{"compound": "Hg2SeTe", "space_group": "Pmc21", "method": "PET-OMat-S (machine-learned potential)", "unit cell volume (8 atoms) [Å³]": 270.6}
{"compound": "orthorhombic Y4AlZn5", "space_group": "Amm2", "method": "PBEsol", "unit cell volume [Å³]": 415.6, "number of atoms in the cell": 20}
{"compound": "orthorhombic PdPtAl", "space_group": "Pnma", "method": "PBE", "unit cell volume [Å³]": 177.8, "number of atoms in the cell": 12}
{"compound": "monoclinic YAl2BN4", "space_group": "Pm", "method": "PBE", "unit cell volume [Å³]": 98.43, "number of formula units Z": 1, "volume per atom [Å³]": 12.30}
{"compound": "trigonal PbLa2Br2", "space_group": "P-3m1", "method": "r2SCAN+rVV10", "unit cell volume (Z = 1) [Å³]": 175.8}
{"compound": "orthorhombic FeCo2B", "space_group": "Pnma", "method": "r2SCAN", "unit cell volume [Å³]": 152.0, "number of formula units Z": 4, "volume per atom [Å³]": 9.500}
{"compound": "trigonal Ca2Au2AsBi", "space_group": "P3m1", "method": "HSE06", "unit cell volume [Å³]": 146.5, "number of atoms in the cell": 6, "volume per atom [Å³]": 24.42}
{"compound": "trigonal NaCaYF6", "space_group": "P3", "method": "PET-MAD-S 1.6 (machine-learned potential)", "unit cell volume [Å³]": 108.9, "number of formula units Z": 1, "volume per atom [Å³]": 12.11}
{"compound": "triclinic Sr2FeWO6", "space_group": "P-1", "method": "r2SCAN+U", "unit cell volume [Å³]": 253.2, "number of atoms in the cell": 20, "volume per atom [Å³]": 12.66}
{"compound": "tetragonal HfMnIr2", "space_group": "P4/mmm", "method": "r2SCAN", "unit cell volume (Z = 1) [Å³]": 62.36, "volume per atom [Å³]": 15.59}
{"compound": "RhAl5", "space_group": "P-62m", "method": "PBEsol", "unit cell volume (6 atoms) [Å³]": 89.76}
{"compound": "triclinic C14H10N4O6Zn", "space_group": "P-1", "method": "r2SCAN+rVV10", "unit cell volume (Z = 1) [Å³]": 355.9, "volume per atom [Å³]": 10.17}